According to DFT (r2SCAN), FeB-type TiSi (Pnma) has an E_form of -0.80 eV atom⁻¹. As measured, it has a formation enthalpy of -39.2 kcal/mol (298 K).

According to DFT (r2SCAN), SrZn2GaGe (I4mm, tetragonal) (remark: metallic, and in good metals electrons carry most of the heat) has an electronic part of the thermal conductivity at 300 K derived from the electrical resistivity via the W–F law of 45 W/(m·K), a bulk-to-shear modulus ratio of 1.34, a longitudinal sound velocity of 4.58 km/s, a transverse wave speed cT of 2.80 km/s, a mean sound speed of 3.09 km/s, a Debye temperature θD of 339 K and a minimum phonon thermal conductivity of 0.77 W/(m·K).

At the DFT (r2SCAN) level, Mg16Zn12Sn (Cm, monoclinic) shows a tin electric field gradient (Vzz) of 6.92 ×10²¹ V/m² and an asymmetry parameter of the electric field gradient at Sn of 0.21.

According to DFT (r2SCAN), TbPdTl (P-62m, hexagonal) has a CIELAB lightness L* of 77, a redness (a*) of -2, a CIELAB b* of 6 and a C*ab of 6.

At the r2SCAN+rVV10 level, amorphous In0.38Sn0.34W0.18Si0.1O1.99 (remark: a learned potential made the glass) shows a harmonic phonon specific heat at 500 K of 0.432 J/(g K) and a harmonic phonon specific heat at 600 K of 0.448 J/(g K).

At the r2SCAN+rVV10 level, a film of hexagonal ZnO(10-10) on tetragonal SrAu2O4(100) shows a W_sep of 1.53 J/m², a closest atomic contact across the interface of 1.93 Å and a dipole potential step across the interface of -0.105 eV.

At the DFT (r2SCAN) level, Ca2OSe (I-42d, tetragonal) shows a lowest zone-centre optic mode frequency (negative when imaginary) of 77.60 cm-1.

According to r2SCAN+rVV10, K3CrS4 (Fmm2, orthorhombic) has a d ln μ/d ln V of the magnetic moment μ of 0.18 and a bulk modulus of 22.6 GPa.

According to DFT (r2SCAN), 193Ir Mössbauer spectroscopy of Hf2Ir3Sn2 (R3m, rhombohedral) has an average isomer shift relative to Ir metal of 0.02 mm/s.

At the r2SCAN+SOC level, Ba2ZrOSe3 (Immm) shows a spin-splitting energy ΔE (VB) of 0.00 meV, a valence-band spin-splitting coefficient α of 0.00 eV Å, a conduction-band spin splitting of 0.00 meV and a spin-splitting coefficient αCB of 0.00 eV Å.

According to PET-OMAD-S (machine-learned potential), LaRhAgGa2 (P4/nmm, tetragonal) has an E_form of -0.60 eV atom⁻¹.

According to DFT (r2SCAN), Fe2RuRh9 (P4/mmm) has a dNN(Fe–Rh) of 2.64 Å, a dNN(Rh–Rh) of 2.67 Å and a dNN(Ru–Rh) of 2.67 Å.

At the DFT (PBEsol) level, CaMnF6 (R-3, rhombohedral) (uniaxially strained by -1.5% along [0001]) shows a magnetic moment per atom of 0.38 μB/atom.

At the DFT (r2SCAN) level, Ce2PO2 (P-3m1) shows a Ce 5d partial density of states at the Fermi level per eV per Ce atom of 0.041, a Ce 4f partial density of states at the Fermi level per eV per Ce atom of 2.55, a P 3p partial density of states at the Fermi level per eV per P atom of 0.047 and an O 2p partial density of states at the Fermi level per eV per O atom of 0.030.

At the BLYP level, IrAu5 (C2/m, monoclinic) shows a magnetic moment per atom of 0.07 μB/atom.

At the r2SCAN+rVV10 level, KCa2AcSe4 (P2/m, monoclinic) shows an E(VB) − E(VB−1) of 0.03 eV.

According to r2SCAN-L, monoclinic Cu2SiS3 (Cc) has an atomic volume of 17.5 Å3/atom.

According to r2SCAN+U, Ba2LaCr2TaO8 (P4/mmm, tetragonal) has a C11 of 346 GPa, a C12 of 86.8 GPa, a C13 of 66.1 GPa, a C33 of 180 GPa, a C44 of 77.9 GPa and a C66 of 107 GPa.

According to DFT (PBEsol), Au on the Ag site (Au_Ag) in AISe (R-3m, rhombohedral) (substitution level 1/7) has an a of 3.945 Å, a unit-cell parameter c of 19.27 Å, an average of the 6 shortest interatomic distances from the doping site of 2.747 Å and a relative change in mean atomic volume of -0.063 %.

At the r2SCAN+rVV10 level, a film of trigonal Ni2In3(01-11) on cubic SrTiO3(110) (remark: this method failed a lab check: work of separation) shows a W_sep of 0.77 J/m².

According to DFT (r2SCAN), Hf2Fe2Al (Cmmm, orthorhombic) has a volume-normalized absorption cross section of a small nanosphere in water (400–700 nm) of 13 μm²/μm³ and a volume-normalized absorption cross section of a small nanosphere in water (700–1350 nm) of 4.5 μm²/μm³.

At the hybrid DFT (HSE06) level, the S 2p3/2 core level of Zr2AsPS2 (Imm2) shows a binding energy with respect to EF of 160.87 eV.

According to DFT (r2SCAN), the Ga4Bi3As (102) surface (I-42m, tetragonal) has a surface formation energy of 0.44 J/m².

According to r2SCAN shifted to the HSE06 gap, Ba6Y2Al4O15 (P2/c, monoclinic) has a lowest photon energy with direct absorption coefficient α_dir ≥ 1 μm⁻¹ of 5.84 eV, a computed onset–gap separation (E_onset − E_gap) of 0.29 eV, a lowest photon energy with direct absorption coefficient α_dir ≥ 10 μm⁻¹ of 6.65 eV, a 589 nm absorption coefficient due to k-conserving transitions of 0.00 per μm and a maximum theoretical PV efficiency for a 0.5-micrometer-thick absorber (direct absorption only) of 0.0 %.

At the r2SCAN+rVV10 level, CdBi6 (R-3, rhombohedral) shows a computed band gap of 0.00 eV.

According to DFT (r2SCAN), La2Co2Si (C2/c, monoclinic) has a C11 of 113 GPa, a C12 of 46.9 GPa, a C13 of 69.0 GPa, a C22 of 106 GPa, a C23 of 74.6 GPa and a C33 of 133 GPa.

According to hybrid DFT (HSE06), CsRbWF6 (P-31c, trigonal) has a computed Eg^dir of 2.09 eV.

At the DFT (r2SCAN) level, CaCo4Sb12 (Im-3) shows a Bader partial charge averaged over Ca sites of 1.40 e, a Bader partial charge averaged over Co sites of -0.21 e and a Bader partial charge averaged over Sb sites of -0.05 e.

At the DFT (r2SCAN) level, CuW2O6 (R32, rhombohedral) shows a magnetic moment per atom of 0.00 μB/atom.

According to DFT (r2SCAN), L21 Co2CrGa has a Co RMS displacement per axis at 298 K of 0.069 Å, a Cr RMS displacement per axis at 298 K of 0.065 Å and a Ga RMS displacement per axis at 298 K of 0.069 Å.

According to DFT (r2SCAN), LaGeSbO6 (P312) has a bulk-to-shear modulus ratio of 2.40, a longitudinal sound velocity of 6.33 km/s, a transverse wave speed cT of 3.28 km/s, a mean sound speed of 3.67 km/s, a Debye temperature θD of 461 K and a minimum phonon thermal conductivity of 1.3 W/(m·K).

At the DFT (r2SCAN) level, Li4AgCl5 (R3m) (+1% uniaxial strain along [1-100]) shows a lowest zone-centre optic mode frequency (negative when imaginary) of 18.82 cm-1, an average ε∞ of 2.611 and a mean long-wavelength refractive index of 1.616.